Calculations on monoclinic bismuth manganite in C2/c with r2SCAN+U yield a density of 8.30 g cm⁻³. As measured, BiMnO3 (perovskite) has a density of 8.43 g/cm³ (from unit-cell volume).